r²SCAN gives CeHg2 (P6/mmm) a magnetisation of 0.22 T.
r²SCAN+rVV10 gives Y6Bi3Sb2Te (C2/m, #12) a nearest neighbours (Y–Sb) of 3.07 Å, a nearest neighbours (Y–Bi) of 3.09 Å and a nearest neighbours (Y–Te) of 3.14 Å.
r²SCAN+rVV10 predicts that BaSrNi (P2_1/m, #11) has a volume of 40 Å³/atom.
r²SCAN+rVV10 predicts that C4H6AgN3O3S (P-1) has an elastic constant (C44) of 11.9 GPa, an elastic constant (C55) of 9.0 GPa, an elastic constant (C66) of 10.5 GPa, an elastic constant (C14) of -3.1 GPa, an elastic constant (C15) of -0.9 GPa and an elastic constant (C16) of -7.8 GPa.
r²SCAN predicts that La2RhPd (P2_1/m, #11) has an elastic constant (C11) of 85.7 GPa, an elastic constant (C12) of 67.5 GPa, an elastic constant (C13) of 53.4 GPa, an elastic constant (C22) of 97.3 GPa, an elastic constant (C23) of 71.0 GPa and an elastic constant (C33) of 105 GPa.
BEEF-vdW predicts that BaSrHf2O6 (R3m) (remark: doubtful) has a volume of 15 Å³/atom.
HSE06 + spin-orbit coupling predicts that n-type conduction in CsAu3S2 (P-3m1, #164) has a highest power factor over relaxation time (300 K) of 17 ×10¹⁰ W/(m K² s), a highest power factor over relaxation time (600 K) of 51 ×10¹⁰ W/(m K² s) and a highest power factor over relaxation time (900 K) of 82 ×10¹⁰ W/(m K² s).
r²SCAN predicts that TiWMnFe (F-43m, #216) has a largest spin moment within a sphere of 1.59 μB.